First-principles data

magnesium chromium oxide Mg$_{2}$Cr$_{3}$O$_{8}$ (P6$_{3}$mc)
functional: r2SCAN+U
unit cell volume: 270.1 Å³
number of atoms in the cell: 26

cesium cobalt oxide Cs$_{2}$CoO$_{3}$ (C2/m)
functional: r2SCAN+U
unit cell volume (24 atoms): 527.5 Å³

La4P3 (R-3m)
functional: r2SCAN+rVV10
unit cell volume (hexagonal axes): 646.0 Å³
number of atoms in the cell: 21

Ta-W-Cu-Ru compound Ta$_{4}$W$_{4}$CuRu (Cmmm)
functional: r2SCAN+D3(BJ)-ATM
unit cell volume: 321.3 Å³
number of atoms in the cell: 20

TiSiO$_{4}$ (P2)
functional: rigid-ion Morse (force field)
unit cell volume (Z = 3): 279.6 Å³

indium tin carbide In$_{2}$SnC (P6$_{3}$/mmc)
functional: HSE
unit cell volume (8 atoms): 157.9 Å³
volume per atom: 19.74 Å³

Zr-W-Mo compound Zr$_{2}$WMo$_{3}$ (R$\bar{3}$m)
functional: HSE
unit cell volume (hexagonal axes, 18 atoms): 326.4 Å³
volume per atom: 18.14 Å³

Mg$_{2}$Zn$_{2}$Sn$_{3}$GeO$_{12}$ (R3)
functional: rigid-ion Morse (force field)
unit cell volume (hexagonal axes): 657.1 Å³
number of atoms in the cell: 60

Au3In (Pm-3m)
functional: HISS
unit cell volume (Z = 1): 73.06 Å³

BTe (Fmm2)
functional: rev-vdW-DF2
unit cell volume (16 atoms): 338.0 Å³

indium chloride InCl$_{3}$ (P6$_{3}$/mmc)
functional: HSE06+D3
unit cell volume: 233.9 Å³
number of formula units Z: 2
volume per atom: 29.24 Å³

Ta$_{2}$GeB (P6$_{3}$/mmc)
functional: r²SCAN
unit cell volume (8 atoms): 117.4 Å³

YB$_{3}$O$_{6}$ (C2/c)
functional: r2SCAN+rVV10
unit cell volume (Z = 4): 379.2 Å³

titanium cobalt nickel germanide Ti$_{2}$Co$_{3}$NiGe$_{4}$ (C222)
functional: r2SCAN+rVV10
unit cell volume (Z = 2): 271.9 Å³

Sc$_{2}$H$_{2}$FBr$_{3}$ (P3m1)
functional: r2SCAN+D3(BJ)
unit cell volume: 134.5 Å³
number of atoms in the cell: 8

H-LaBO$_{3}$
functional: PET-MAD-S 1.6 (machine-learned potential)
unit cell volume (Z = 2): 128.0 Å³

Pd$_{2}$SiGe (Pmc2$_{1}$)
functional: PET-OMAD-S (machine-learned potential)
unit cell volume: 121.3 Å³
number of formula units Z: 2

tetragonal AuCsBr3 perovskite (I4/mmm)
functional: PET-OMat-S (machine-learned potential)
unit cell volume: 749.0 Å³
number of formula units Z: 4

ZnY2SnN4 (I-42m)
functional: rVV10
unit cell volume: 263.5 Å³
number of atoms in the cell: 16

Tc-Fe-Al compound Tc$_{2}$Fe$_{3}$Al$_{4}$ (P$\bar{3}$m1)
functional: r²SCAN
unit cell volume: 119.4 Å³
number of formula units Z: 1
volume per atom: 13.27 Å³

YTaBr5Cl3 (P1)
functional: PBE+D3(BJ)
unit cell volume (10 atoms): 311.9 Å³

zinc blende BeSe
functional: r2SCAN+D3(BJ)
unit cell volume (8 atoms): 135.2 Å³

yttrium palladium zinc oxide Y$_{2}$PdZnO$_{6}$ (R$\bar{3}$)
functional: SCAN+rVV10
unit cell volume (hexagonal axes, Z = 3): 343.7 Å³

Rh2CuGa (Fm-3m)
functional: r²SCAN
unit cell volume: 209.8 Å³
number of formula units Z: 4

Ba-In-Bi compound BaInBi (P3m1)
functional: DFT-LDA
unit cell volume: 104.4 Å³
number of atoms in the cell: 3
volume per atom: 34.81 Å³

TeAsBr (P3m1)
functional: rVV10
unit cell volume (Z = 1): 89.36 Å³
volume per atom: 29.79 Å³

zinc-blende GaP (F-43m)
functional: PBE+D3(BJ)
unit cell volume (8 atoms): 161.4 Å³

nickel silicide NiSi$_{2}$ (P4/mmm)
functional: PET-OMat-S (machine-learned potential)
unit cell volume (Z = 1): 39.36 Å³

Mn$_{13}$Ge$_{2}$I$_{24}$ (P$\bar{3}$)
functional: r2SCANh
unit cell volume (39 atoms): 1360 Å³

Cd$_{2}$SeTe (P3m1)
functional: bond-order (force field)
unit cell volume: 122.7 Å³
number of formula units Z: 1

spinel ZnGa2O4 (Fd-3m)
functional: GGA-PBE
unit cell volume (Z = 8): 606.3 Å³

Ca-Ac-Rh compound CaAcRh$_{4}$ (F$\bar{4}$3m)
functional: GGA-PBE
unit cell volume (24 atoms): 461.0 Å³